Calculated properties

With r²SCAN, we obtain for CrBe16Sn7Ge8As32 (space group P-4, No. 81) a volume of the unit cell (64 atoms) of 1334 Å³.
With r²SCAN, we obtain for Y5PuS6 (space group C2/m) a volume of the unit cell (Z = 2) of 511.9 Å³.
With HSE06+D3, we obtain for BiScTe3 (space group Pnma, No. 62) a volume of the unit cell (20 atoms) of 613.6 Å³.
With HISS, we obtain for Pd2SbTe3 (space group P-3m1) a volume of the unit cell of 289.4 Å³ and a number of atoms in the cell of 12.
Calculations on BaMgBi2 (space group P4/nmm, No. 129) with PBEsol yield a volume of the unit cell of 265.5 Å³ and a number of formula units Z of 2.
Calculations on GeV4C4Sn (space group Imm2, No. 44) with PBEsol yield a volume of the unit cell of 276.2 Å³ and a number of formula units Z of 2.
Calculations on HfCrNi2B2 (space group P-62m) with PBE yield a volume of the unit cell of 191.7 Å³ and a number of formula units Z of 3.
Calculations on CdSnZn2Te4 (space group I-4, No. 82) with PET-OMat-S (machine-learned potential) yield a volume of the unit cell of 562.2 Å³ and a number of formula units Z of 2.
With PBEsol, we obtain for Mn2GaB6 (space group R-3m, No. 166) a volume of the unit cell (hexagonal axes) of 218.1 Å³ and a number of formula units Z of 3.
With SevenNet-0 (machine-learned potential), we obtain for KAgZn3S3O (space group Cm, No. 8) a volume of the unit cell (18 atoms) of 361.5 Å³.
With r2SCAN+D3(BJ), we obtain for Sc6ZnGeN8 (space group P-42m, No. 111) a volume of the unit cell of 217.0 Å³ and a number of formula units Z of 1.
With r²SCAN, we obtain for AgGaAl4 (space group P2/c, No. 13) a volume of the unit cell (12 atoms) of 199.9 Å³.
With r²SCAN, we obtain for Pd5Pt5In2 (space group C2/m, No. 12) a volume of the unit cell (Z = 2) of 377.3 Å³.
Calculations on InGaBi2 (space group R3m) with PBEsol yield a volume of the unit cell (hexagonal axes) of 417.4 Å³ and a number of formula units Z of 3.
Calculations on Co5CuAl6 (space group Cmmm, No. 65) with SevenNet-0 (machine-learned potential) yield a volume of the unit cell of 285.3 Å³ and a number of atoms in the cell of 24.
Calculations on KLaHf2O6 (space group Cm, No. 8) with r²SCAN yield a volume of the unit cell of 273.6 Å³ and a number of formula units Z of 2.